Ga2Te3 (space group I41md), holes; r2SCAN with spin–orbit coupling (remark: The undoped crystal's own electrons and holes change the coefficient by 10 μV/K or more up to 10¹⁸ per cm³ at 900 K, and the second set's often at heavier doping and lower temperature too. Those values hang on the gap, and on giving electrons and holes the same relaxation time. r2SCAN usually makes a gap too narrow. HSE06 gives these bands a gap of 1.41 eV); maximum power factor per unit relaxation time (PF/τ) at 300 K: 4.3 ×10¹⁰ W/(m K² s); maximum power factor per unit relaxation time (PF/τ) at 600 K: 14 ×10¹⁰ W/(m K² s); maximum power factor per unit relaxation time (PF/τ) at 900 K: 25 ×10¹⁰ W/(m K² s)
Ba₃ScTe₅ (space group P6₃/mcm, no. 193), holes; HSE06 with spin–orbit coupling; maximum power factor per unit relaxation time (PF/τ) at 300 K: 0.59 ×10¹⁰ W/(m K² s); maximum power factor per unit relaxation time (PF/τ) at 600 K: 0.066 ×10¹⁰ W/(m K² s); maximum power factor per unit relaxation time (PF/τ) at 900 K: 0.11 ×10¹⁰ W/(m K² s)